Computed values

With r²SCAN, harmonic, we obtain for GaAg2Te2Br [I-4m2] (element: Ag) an ω_upper/ω_lower of the lowest phonon gap (r2SCAN, 1 if none) of 1.1, a zero-point vibrational energy (ZPVE) from the r2SCAN meta-GGA of 18.9 meV per atom, a lattice vibrational entropy (r2SCAN, T = 298 K) of 295.8 J/(mol K), a r2SCAN Ag-projected mean phonon frequency ⟨ω⟩ of 70 1/cm and a mean force constant of Ag (r2SCAN) of 45 N/m.
Calculations on AlK2H5 [P4/mmm] with r²SCAN, harmonic yield an ω_upper/ω_lower of the lowest phonon gap (r2SCAN, 1 if none) of 1.23, a zero-point vibrational energy (ZPVE) from the r2SCAN meta-GGA of 124.5 meV per atom, a lattice vibrational entropy (r2SCAN, T = 298 K) of 124.0 J/(mol K) and a harmonic heat capacity at 298 K by r2SCAN of 104.0 J/(mol K).